Simulation summary

LiICl$_{4}$ [P2$_{1}$/c, No. 14] | r²SCAN+rVV10 | energy above the convex hull 34 meV atom⁻¹ | cohesion energy 2.30 eV per atom | ρ 3.01 g/cm³ | formation enthalpy with spin-orbit coupling -0.913 eV per atom